Calculated properties

As1 Ge2 P3 Zn2 (#5), vacancy on the arsenic sublattice
functional: DD-RSH-CAM
ε(0/-) − E_v: 0.67 eV
E_c − ε(0/-): 1.12 eV

tetragonal yttrium niobate, hydrogen in an interstitial position
functional: r2SCAN with HSE06 band edges
ε(+/-) − E_v: 4.04 eV
E_c − ε(+/-): 1.41 eV

tetragonal cadmium diphosphide, silicon incorporated on the phosphorus sublattice, site 8b, x/a = 0.19, y/b = 0.71, z/c = 0.43
functional: r2SCAN with HSE06 band edges
ε(+/0) − E_v: 0.27 eV
E_c − ε(+/0): 1.88 eV
ε(0/-) − E_v: 0.73 eV
E_c − ε(0/-): 1.41 eV

bixbyite scandium oxide, aluminum-aluminum pair (Al_Sc–Al_Sc)
functional: r2SCAN
ε(+/0) − E_v: 0.20 eV
ε(0/-) − E_v: 4.67 eV

rubidium hexachloroplatinate (Rb2PtCl6) (#225), rubidium interstitial
functional: r2SCAN+rVV10 with HSE06 band edges
remark: further charges may be stable
ε(+/0) − E_v: 2.33 eV
E_c − ε(+/0): 0.82 eV

β-boron oxide, vacancy on the boron sublattice
functional: r2SCAN with HSE06 band edges
ε(-/2-) − E_v: 2.60 eV
E_c − ε(-/2-): 8.04 eV
ε(2-/3-) − E_v: 4.93 eV
E_c − ε(2-/3-): 5.70 eV

Ge1 O5 Sr3 (#130), arsenic incorporated on the germanium sublattice
functional: r2SCAN with HSE06 band edges
ε(+/-) − E_v: 3.16 eV
E_c − ε(+/-): 1.46 eV

ordered W0.5Mo0.5S2 (#164), vacancy on the tungsten sublattice
functional: HSE06
ε(0/-) − E_v: 0.42 eV
E_c − ε(0/-): 0.93 eV
ε(-/2-) − E_v: 0.99 eV
E_c − ε(-/2-): 0.36 eV

Ca3(PO4)2 (R-3m), N on O's site, site 18h at 0.16 0.84 0.57
functional: r2SCAN with HSE06 band edges
remark: further charges may be stable
ε(3+/+) − E_v: 1.11 eV
E_c − ε(3+/+): 6.37 eV
ε(+/0) − E_v: 1.90 eV
E_c − ε(+/0): 5.58 eV
ε(0/-) − E_v: 2.60 eV
E_c − ε(0/-): 4.88 eV

Se6 Sn2 Te1 (#12), selenium interstitial
functional: r2SCAN+rVV10 with HSE06 band edges
remark: further charges may be stable
ε(2+/0) − E_v: 0.29 eV
E_c − ε(2+/0): 0.30 eV

2H-tungsten diselenide (#194), rhenium-vacancy pair (Re_W–V_Se)
functional: r2SCAN
ε(+/0) − E_v: 0.18 eV
ε(0/-) − E_v: 0.84 eV

In2 O16 Rb2 Te6 (#2), oxygen interstitial
functional: r2SCAN with HSE06 band edges
remark: further charges may be stable
ε(2+/0) − E_v: 0.90 eV
E_c − ε(2+/0): 3.40 eV
ε(-/2-) − E_v: 2.49 eV
E_c − ε(-/2-): 1.82 eV

monoclinic hafnium oxide, silicon-strontium pair (Si_Hf–Sr_Hf)
functional: HSE06
remark: the host may rearrange around Si_Hf–Sr_Hf(+1); a lower state of Si_Hf–Sr_Hf(+1) may be missing; the host may rearrange around Si_Hf–Sr_Hf(0)
ε(+/0) − E_v: 0.51 eV
E_c − ε(+/0): 5.18 eV

Br6 Sr1 Th1 (#51), selenium incorporated on the bromine sublattice, atomic position 4i: 0.07, 0, 0.86
functional: HSE06
ε(3+/+) − E_v: 0.06 eV
E_c − ε(3+/+): 3.75 eV
ε(+/0) − E_v: 1.41 eV
E_c − ε(+/0): 2.41 eV
ε(0/-) − E_v: 1.58 eV
E_c − ε(0/-): 2.23 eV

BiScO3 (R3c), O vacancy
functional: HSE06
remark: further charges may be stable
ε(2+/0) − E_v: 2.67 eV
E_c − ε(2+/0): 1.62 eV
ε(0/2-) − E_v: 3.35 eV
E_c − ε(0/2-): 0.94 eV

Ba3W2O9 (R-3c), Pm on Ba's site
functional: r2SCAN with HSE06 band edges
remark: 4f levels left out
ε(+/0) − E_v: 3.81 eV
E_c − ε(+/0): 1.20 eV